Compound  Space group  Functional  Result
MgGePBi  R3m  PET-OMAD-S (machine-learned potential)  volume of the unit cell (hexagonal axes, 12 atoms) 303.7 Å³
CrPd12Au3  P4/mmm  r²SCAN  volume of the unit cell 245.3 Å³; number of formula units Z 1